Q: What does hybrid DFT (HSE06) give for monoclinic BeGe2N4Zn (Pc, no. 7) (carriers: holes)?
A: The smallest eigenvalue of the HSE06 hole effective mass tensor is 0.53 m_e, the m_h* in the heaviest direction (HSE06) is 2.48 m_e, the assured HSE06 hole DOS effective mass is 1.41 m_e, the p-type Fermi surface complexity factor calculated with the HSE06 hybrid functional is 1.4, the assured hole complexity factor calculated with the HSE06 hybrid functional is 1.4 and the min[E_VB1(k) − E_VB2(k)] for the top two valence bands near the VBM (HSE06) is 0.10 eV.